Simulation summary

Li23Mg6V3N16 (I-43m), double counting: fixed, bands: pbesol, kelvin: 600
functional: PBEsol+DMFT at 600 K with a fixed double counting, paramagnetic
paramagnetic DMFT band gap: 0.0 eV
DMFT mass enhancement 1/Z: 1.63
DMFT Sommerfeld coefficient Cel/T per formula unit: 78.1 mJ/(mol K²)
largest long-lived local moment along one axis in paramagnetic DMFT: 0.67 Bohr magnetons
largest single-axis instantaneous local moment from dynamical mean-field theory: 1.67 Bohr magnetons

MgPd8Sn2 (Immm)
functional: PBEsol+DMFT at 600 K with a fixed double counting, paramagnetic
paramagnetic DMFT band gap: 0.0 eV
DMFT mass enhancement 1/Z: 1.02
DMFT Sommerfeld coefficient Cel/T per formula unit: 7.5 mJ/(mol K²)
largest single-axis instantaneous local moment from dynamical mean-field theory: 0.63 Bohr magnetons
largest long-lived local moment along one axis in paramagnetic DMFT: 0.01 Bohr magnetons